Task: estimate the derived from the RPA on the volume (on r2SCAN's orbitals) result for tetragonal LiBaInBi₂ [I4̄m2, No. 119].
Answer: RPA mass density 7.256 g cm⁻³